{"formula": "cubic GaW4S8", "sg": "F-43m, no. 216", "xc": "HSE06", "largest magnitude of the magnetisation integrated over one W-centred atomic sphere [μB]": 0.16}
{"formula": "cubic Hg3BeTe4", "sg": "P-43m, no. 215", "xc": "r2SCAN+rVV10", "V_zz at the Be nucleus [×10²¹ V/m²]": 0.00, "V_zz at the Te nucleus [×10²¹ V/m²]": -2.07, "η_Q(Te)": 0.00}
{"formula": "tetragonal MnAu4Mg3", "sg": "I4/mmm, no. 139", "case": "+2.25% (001) biaxial strain", "xc": "SevenNet-0 (machine-learned potential)", "V/N [Å^3/atom]": 17.7}
{"formula": "trigonal Yb3H8", "sg": "P-31m, no. 162", "xc": "r2SCAN", "formation enthalpy [eV/atom]": -0.62}